Calculated properties

In the lab, NiSO4 (Cmcm) shows a density of 4.01 g/cm³ (orthorhombic (I), X-ray density, X-ray diffraction). DFT (r2SCAN) predicts that nickel sulfate (Cmcm) has a calculated density of 4.03 g/cc, a signed distance to the hull of all other phases (positive above) of -97 meV per atom and a cohesive energy of 4.57 eV per atom. DFT (r2SCAN) predicts that Ca3La5 (P4/mmm) has a calculated density of 4.19 g/cc. DFT (r2SCAN) predicts that CuYCaSe₃ (Cmcm) (remark: elastically unstable) has a calculated density of 5.10 g/cc. DFT (r2SCAN) predicts that Au₂La₄O (Fd3̄m) has a calculated density of 8.88 g/cc, a signed distance to the hull of all other phases (positive above) of 44 meV per atom, a cohesive energy of 4.99 eV per atom and a density of states at the Fermi level of 0.70 per eV per atom.